Simulation summary

We ran DFT-r2SCAN on Ti55Ta30Cu15 glass (remark: a learned potential made the glass; some cells are partly ordered) and found that its Kubo–Greenwood electrical resistivity at 300 K is 161 μΩ cm. When SrIrTeO6 [P-31c, #163] is calculated with DFT-r2SCAN, the maximum phonon frequency is 693 cm^-1, the average phonon frequency is 366 cm^-1, the Debye temperature from the mean phonon frequency is 701 K, the width of the largest phonon bandgap is 100 cm^-1, the energy of zero-point lattice vibrations is 68.0 meV atom⁻¹ and the specific heat at constant volume at 298 K is 0.335 J/g·K. When Se vacancy in In2Te2Se [Cc] (in the growth that favours it most) is calculated with r2SCAN+rVV10 with HSE06 band edges, the formation energy E_f of the defect with charge +2 for a Fermi level at the top of the valence band is 0.68 eV, the formation energy E_f of the defect with charge 0 for a Fermi level at the top of the valence band is 0.61 eV, the formation energy E_f of the defect with charge -1 for a Fermi level at the top of the valence band is 2.10 eV and the formation energy E_f of the defect with charge -2 for a Fermi level at the top of the valence band is 3.64 eV. When Cs3Al2Bi3 [P21/m, #11] is calculated with r2SCAN+rVV10, the calculated lowest direct bandgap is 0.83 eV and the calculated band-gap energy (incl. SOC) is 0.45 eV. We ran DFT-r2SCAN on BeAlB [P-6m2, #187] and found that its density ρ is 2.70 g cm⁻³, its atomization energy per atom is 4.33 eV/atom and its D(EF) is 0.208 per eV per atom. When B-site Cl in Mg2Rh5GaB2 [P4/mbm, #127] (1/8 substitution) is calculated with AM05 (remark: doubtful: it includes the strain energy of another functional's geometry), the substitutional energy is 4.36 eV. We ran r2SCAN+rVV10 on C9H4FeN2O4 [P21/c, #14] and found that its T_ord (mean field) is 17 K, its Weiss temperature θW is -15 K, its spin wave (SW) bandwidth WSW is 2.4 meV and its spin-wave velocity along the fastest direction is 1.1 km s⁻¹. We ran r2SCAN+rVV10 on CuMg2InS4 [I-42m] and found that its formation energy from the elements is -1.12 eV/atom. When Mg2RhAl3 [P63/mmc, #194] is calculated with DFT-r2SCAN, the formation energy from the elements is -0.47 eV/atom. We ran HSE06 + spin-orbit coupling on p-type conduction in irarsite (IrAsS) [P213, #198] and found that its S (600 K, doping 1e+18 cm⁻³) is 668 uV/K, its S (600 K, doping 1e+19 cm⁻³) is 471 uV/K, its S (600 K, doping 1e+20 cm⁻³) is 278 uV/K and its S (600 K, doping 1e+21 cm⁻³) is 128 uV/K. We ran r2SCAN+rVV10 on NiPt2S6 [P-31m, #162] and found that its interlayer sliding barrier is 3.22 meV/Å^2. When Zr2Pd2In [P4/mbm, #127] is calculated with DFT-r2SCAN, the calculated VBM–CBM gap is 0.00 eV. When Zr2Ir2Al3Ga [Cm] (+3% biaxial strain in the (010) plane, other dimensions held) is calculated with DFT (LDA), the density of states within about 0.2 eV of the Fermi energy is 0.477 states/eV per atom. We ran OFR2 on PdFe8Pt3 [P2/m, #10] and found that its calculated VBM–CBM gap is 0.00 eV. When Mn3Ni3Sn2 [R3m, #160] is calculated with DFT-r2SCAN, the number of electrons in occupied 3d states per Mn atom is 5.6, the centroid of the occupied Mn 3d PDOS (EF = 0) is -3.27 eV, the number of electrons in occupied 3d states per Ni atom is 9.0, the centroid of the occupied Ni 3d PDOS (EF = 0) is -1.93 eV, the number of electrons in occupied 5s states per Sn atom is 1.5 and the centroid of the occupied Sn 5s PDOS (EF = 0) is -8.75 eV. We ran r2SCAN with HSE06 band edges on interstitial S in Zn4SeS3 [R3m] (in the growth that favours it most) and found that its formation energy with the Fermi level at midgap is 2.49 eV.